When a (11-20)-oriented surface of AlPSeZn (R3m) is calculated with DFT (r2SCAN), the surface ionization energy is 5.98 eV.

When a (10-2)-oriented surface of Cl6K2Sn (P2_1/c) (Cl-terminated, with KCl beneath, from the bulk band edges) is calculated with hybrid DFT (HSE06), the surface ionization energy is 8.04 eV.